formula	theory	remark	work of separation [J m-2]
C15 ScNi2 (110)/X1-La2SiO5 (100)	r2SCAN+rVV10	this method failed a lab check: work of separation	1.59